First-principles data

Q: What does r²SCAN give for Al4Ag7Mg in P-3m1?
A: The energy above the hull (EAH) is 28 meV per atom, the atomization energy per atom is 3.07 eV atom⁻¹, the N(E_F) is 0.20 per eV per atom, the band-structure Sommerfeld coefficient γ_band is 5.8 mJ/(mol K²) and the ρ_calc is 7.41 g cm⁻³.

Task: estimate the r²SCAN result for LiEuGdS3 in C2/m.
Answer: energy above the hull (EAH) 0.0 meV per atom, atomization energy per atom 4.97 eV atom⁻¹, N(E_F) 0.22 per eV per atom, band-structure Sommerfeld coefficient γ_band 3.18 mJ/(mol K²) and ρ_calc 5.14 g cm⁻³

Task: estimate the PBEsol+DMFT result for the (100) surface of PrRuGe in P4/nmm (4.2 Å film).
Answer: γ 7.389 mJ/(mol K²)

Task: estimate the PBEsol+DMFT result for AlCoRuW in Pmmm.
Answer: γ 27.944 mJ/(mol K²)